Calculated properties

According to BLYP, tetragonal ReAlSi (P4/nmm) has a V/N of 14.3 Å³/atom. At the HSE level, HgZnS2 (Pna21) shows a V/N of 22.7 Å³/atom.